We ran band alignment (HSE06, as a correction to r²SCAN+rVV10) on the (0001) surface of HfW2O8 (P-3m1) (against: GaAs) and found that its HSE06 CBO vs. GaAs at the lowest-energy facet is -1.19 eV, its E<sub>v</sub>(GaAs) − E<sub>v</sub> (HSE06, lowest-energy facet) is 4.93 eV and its lowest carrier injection barrier from GaAs calculated with the HSE06 hybrid functional is -1.19 eV.